| Formula | Space group | Method | FM stabilisation energy in the random-phase approximation (RPA) [meV per magnetic atom] |
|---|---|---|---|
| MnRh₂O₄ | Fd-3m, cubic | the RPA on the spins' coupling (on r²SCAN+U's orbitals) | -7 |